First-principles data

| Crystal | Method | Remark | κAF(600 K) [W/(m·K)] |
|---|---|---|---|
| melt-quenched amorphous boron magnesium silicon calcium oxide (B0.51Mg0.26Si0.13Ca0.1O1.385) | r2SCAN+rVV10 | a learned potential made the glass; this method failed its lab check; its conductivities tend to be low | 0.993 |
| melt-quenched amorphous Ge-Te-As (36 at.% Te and 20 at.% As, balance Ge) | r2SCAN+rVV10 | a learned potential made the glass; this method failed its lab check; its conductivities tend to be low | 0.173 |